GGA-PBE gives cubic ScAg2Mg (Fm-3m, no. 225) a cell volume (Z = 4) of 309.4 Å³ and a volume per atom of 19.33 Å³. GGA-PBEsol predicts that triclinic MgGa2Se2Te2 (P1, no. 1) has a cell volume of 197.5 Å³ and a number of formula units Z of 1.